DFT results

With HSE06 + spin-orbit coupling, we obtain for hole transport in indium titanate (space group #62) a thermopower at 600 K for a doping level of 1e+18 cm⁻³ of 854 μV K⁻¹, a thermopower at 600 K for a doping level of 1e+19 cm⁻³ of 655 μV K⁻¹, a thermopower at 600 K for a doping level of 1e+20 cm⁻³ of 457 μV K⁻¹ and a thermopower at 600 K for a doping level of 1e+21 cm⁻³ of 260 μV K⁻¹.
Calculations on n-type carriers in defect chalcopyrite HgAl2Te4 with r2SCAN + spin-orbit coupling yield a thermopower at 600 K for a doping level of 1e+18 cm⁻³ of -529 μV K⁻¹, a thermopower at 600 K for a doping level of 1e+19 cm⁻³ of -334 μV K⁻¹, a thermopower at 600 K for a doping level of 1e+20 cm⁻³ of -160 μV K⁻¹ and a thermopower at 600 K for a doping level of 1e+21 cm⁻³ of -48 μV K⁻¹.
With HSE06 + spin-orbit coupling, we obtain for holes in Ga3BN4 (space group Cm) a thermopower at 600 K for a doping level of 1e+18 cm⁻³ of 596 μV K⁻¹, a thermopower at 600 K for a doping level of 1e+19 cm⁻³ of 399 μV K⁻¹, a thermopower at 600 K for a doping level of 1e+20 cm⁻³ of 214 μV K⁻¹ and a thermopower at 600 K for a doping level of 1e+21 cm⁻³ of 106 μV K⁻¹.
Calculations on n-type carriers in HfPtGe (space group #62) with HSE06 + spin-orbit coupling yield a thermopower at 600 K for a doping level of 1e+18 cm⁻³ of -15 μV K⁻¹, a thermopower at 600 K for a doping level of 1e+19 cm⁻³ of -18 μV K⁻¹, a thermopower at 600 K for a doping level of 1e+20 cm⁻³ of -41 μV K⁻¹ and a thermopower at 600 K for a doping level of 1e+21 cm⁻³ of -40 μV K⁻¹.
Calculations on hole transport in CsRb2PdF5 (space group #127) with HSE06 + spin-orbit coupling (remark: The holes are so heavy that they may hop rather than move in bands, which the calculation assumes) yield a thermopower at 600 K for a doping level of 1e+18 cm⁻³ of 840 μV K⁻¹, a thermopower at 600 K for a doping level of 1e+19 cm⁻³ of 642 μV K⁻¹, a thermopower at 600 K for a doping level of 1e+20 cm⁻³ of 443 μV K⁻¹ and a thermopower at 600 K for a doping level of 1e+21 cm⁻³ of 243 μV K⁻¹.
Calculations on hole transport in Ga4Sb3As (space group #121) with HSE06 + spin-orbit coupling yield a thermopower at 600 K for a doping level of 1e+18 cm⁻³ of 498 μV K⁻¹, a thermopower at 600 K for a doping level of 1e+19 cm⁻³ of 304 μV K⁻¹ and a thermopower at 600 K for a doping level of 1e+20 cm⁻³ of 137 μV K⁻¹.
With r2SCAN + spin-orbit coupling, we obtain for holes in Al4(P2S6)3 (space group C2) a thermopower at 600 K for a doping level of 1e+18 cm⁻³ of 734 μV K⁻¹, a thermopower at 600 K for a doping level of 1e+19 cm⁻³ of 536 μV K⁻¹, a thermopower at 600 K for a doping level of 1e+20 cm⁻³ of 340 μV K⁻¹ and a thermopower at 600 K for a doping level of 1e+21 cm⁻³ of 155 μV K⁻¹.
Calculations on holes in B2 ScIr (space group Pm-3m) with r2SCAN + spin-orbit coupling (remark: The undoped crystal's own electrons and holes change the coefficient by 10 μV/K or more up to 10²⁰ per cm³ at 300 K, up to 10²¹ at 600 K and up to 10²¹ at 900 K, and the second set's often at heavier doping and lower temperature too. Those values, of which some even have their sign reversed, hang on the overlap, and on giving electrons and holes the same relaxation time. HSE06 gives these bands no gap) yield a thermopower at 600 K for a doping level of 1e+18 cm⁻³ of 0 μV K⁻¹, a thermopower at 600 K for a doping level of 1e+19 cm⁻³ of 1 μV K⁻¹, a thermopower at 600 K for a doping level of 1e+20 cm⁻³ of 4 μV K⁻¹ and a thermopower at 600 K for a doping level of 1e+21 cm⁻³ of 22 μV K⁻¹.
Calculations on hole transport in K2Cd(N3)4 (space group #12) with HSE06 + spin-orbit coupling yield a thermopower at 600 K for a doping level of 1e+18 cm⁻³ of 768 μV K⁻¹, a thermopower at 600 K for a doping level of 1e+19 cm⁻³ of 570 μV K⁻¹, a thermopower at 600 K for a doping level of 1e+20 cm⁻³ of 372 μV K⁻¹ and a thermopower at 600 K for a doping level of 1e+21 cm⁻³ of 178 μV K⁻¹.
Calculations on n-type carriers in Ba2TbSbO6 (space group #225) with r2SCAN + spin-orbit coupling yield a thermopower at 600 K for a doping level of 1e+18 cm⁻³ of -486 μV K⁻¹, a thermopower at 600 K for a doping level of 1e+19 cm⁻³ of -293 μV K⁻¹, a thermopower at 600 K for a doping level of 1e+20 cm⁻³ of -148 μV K⁻¹ and a thermopower at 600 K for a doping level of 1e+21 cm⁻³ of -73 μV K⁻¹.
With r2SCAN + spin-orbit coupling, we obtain for hole transport in orthorhombic perovskite calcium zirconate a thermopower at 600 K for a doping level of 1e+18 cm⁻³ of 852 μV K⁻¹, a thermopower at 600 K for a doping level of 1e+19 cm⁻³ of 654 μV K⁻¹, a thermopower at 600 K for a doping level of 1e+20 cm⁻³ of 457 μV K⁻¹ and a thermopower at 600 K for a doping level of 1e+21 cm⁻³ of 270 μV K⁻¹.
Calculations on n-type carriers in CaMoN3 (space group #12) with r2SCAN + spin-orbit coupling (remark: The undoped crystal's own electrons and holes change the coefficient by 10 μV/K or more up to 10¹⁹ per cm³ at 900 K, and the second set's often at heavier doping and lower temperature too. Those values hang on the gap, and on giving electrons and holes the same relaxation time. r2SCAN usually makes a gap too narrow. HSE06 gives these bands a gap of 1.73 eV) yield a thermopower at 600 K for a doping level of 1e+18 cm⁻³ of -814 μV K⁻¹, a thermopower at 600 K for a doping level of 1e+19 cm⁻³ of -617 μV K⁻¹, a thermopower at 600 K for a doping level of 1e+20 cm⁻³ of -419 μV K⁻¹ and a thermopower at 600 K for a doping level of 1e+21 cm⁻³ of -222 μV K⁻¹.
With r2SCAN + spin-orbit coupling, we obtain for n-type carriers in tungsten dinitride (space group #227) (remark: The undoped crystal's own electrons and holes change the coefficient by 10 μV/K or more up to 10¹⁸ per cm³ at 900 K, and the second set's often at heavier doping and lower temperature too. Those values hang on the gap, and on giving electrons and holes the same relaxation time. r2SCAN usually makes a gap too narrow. HSE06 gives these bands a gap of 1.36 eV) a thermopower at 600 K for a doping level of 1e+18 cm⁻³ of -456 μV K⁻¹, a thermopower at 600 K for a doping level of 1e+19 cm⁻³ of -263 μV K⁻¹ and a thermopower at 600 K for a doping level of 1e+20 cm⁻³ of -105 μV K⁻¹.
Calculations on n-type carriers in MgZnO2 (space group #156) with r2SCAN + spin-orbit coupling yield a thermopower at 600 K for a doping level of 1e+18 cm⁻³ of -423 μV K⁻¹, a thermopower at 600 K for a doping level of 1e+19 cm⁻³ of -232 μV K⁻¹ and a thermopower at 600 K for a doping level of 1e+20 cm⁻³ of -81 μV K⁻¹.
Calculations on hole transport in SrAu2GeSe4 (space group #23) with r2SCAN + spin-orbit coupling (remark: The undoped crystal's own electrons and holes change the coefficient by 10 μV/K or more up to 10¹⁸ per cm³ at 900 K, and the second set's often at heavier doping and lower temperature too. Those values hang on the gap, and on giving electrons and holes the same relaxation time. r2SCAN usually makes a gap too narrow. HSE06 gives these bands a gap of 1.11 eV) yield a thermopower at 600 K for a doping level of 1e+18 cm⁻³ of 521 μV K⁻¹, a thermopower at 600 K for a doping level of 1e+19 cm⁻³ of 326 μV K⁻¹, a thermopower at 600 K for a doping level of 1e+20 cm⁻³ of 143 μV K⁻¹ and a thermopower at 600 K for a doping level of 1e+21 cm⁻³ of 30 μV K⁻¹.
With HSE06 + spin-orbit coupling, we obtain for hole transport in K2Pt (space group #225) (remark: The holes are so heavy that they may hop rather than move in bands, which the calculation assumes) a thermopower at 600 K for a doping level of 1e+18 cm⁻³ of 900 μV K⁻¹, a thermopower at 600 K for a doping level of 1e+19 cm⁻³ of 702 μV K⁻¹, a thermopower at 600 K for a doping level of 1e+20 cm⁻³ of 504 μV K⁻¹ and a thermopower at 600 K for a doping level of 1e+21 cm⁻³ of 307 μV K⁻¹.